DFT results

r2SCAN+D3(BJ) predicts that Zr2SnSSe5 (space group Cm) (+1.6% biaxial strain in the (001) plane) has a distance from sulfur to the furthest atom in its first coordination sphere of 2.692 Å and a (001) out-of-plane strain of -0.989 %.
HSE06 predicts that CsMgAgS₂ (space group Cmme, no. 67) (-1.5% equibiaxial strain in (010)) has a distance from sulfur to the furthest atom in its first coordination sphere of 2.465 Å and a (010) out-of-plane strain of 0.898 %.